crystal	space group	method	result
Rb₂Cr₄O₉	P4₂/m, No. 84	PBE+U	cell volume V 500.4 Å³; number of atoms in the cell 30; volume per atom 16.68 Å³
La₂Cu₁₁Ga₆	R3̄m, No. 166	PBE	cell volume V (hexagonal axes, Z = 3) 883.5 Å³
Sr₃MgIrO₆	R3̄c, No. 167	LDA	cell volume V (hexagonal axes) 847.9 Å³; number of formula units Z 6; volume per atom 12.85 Å³
rhombohedral KNbO3	R3m	RPBE	cell volume V (hexagonal axes) 209.8 Å³; number of atoms in the cell 15; volume per atom 13.99 Å³
HfGe2	Cmcm	r2SCAN	cell volume V 213.5 Å³; number of formula units Z 4
SrCaV₂O₆	P4/mmm, No. 123	PBE	cell volume V 112.8 Å³; number of formula units Z 1
Zr2Ga3	Fdd2	r2SCAN	cell volume V 717.6 Å³; number of formula units Z 8; volume per atom 17.94 Å³
ZrHfO₄	P4̄m2, No. 115	r2SCAN	cell volume V 66.65 Å³; number of formula units Z 1
AgCuS	P4/nmm, No. 129	r2SCAN	cell volume V 95.64 Å³; number of atoms in the cell 6; volume per atom 15.94 Å³
MgSc₂B₆	P6/mmm, No. 191	r2SCAN	cell volume V (9 atoms) 89.00 Å³
BPH	P3̄m1, No. 164	r2SCAN	cell volume V 71.16 Å³; number of atoms in the cell 6; volume per atom 11.86 Å³
NaAgZnS₂	P3m1, No. 156	PBEsol	cell volume V 97.79 Å³; number of atoms in the cell 5
GeSnSiN₄	Cm, No. 8	PET-OMat-S (machine-learned potential)	cell volume V 300.4 Å³; number of formula units Z 4
Rb₆Li₂Ag₄BiSb₃	Cm, No. 8	r2SCAN	cell volume V (Z = 2) 1134 Å³
AgRuNi₂C	P4/mmm, No. 123	HSE06	cell volume V 58.50 Å³; number of atoms in the cell 5; volume per atom 11.70 Å³
Pb₄Bi₂PN	Amm2, No. 38	r2SCAN	cell volume V 435.0 Å³; number of formula units Z 2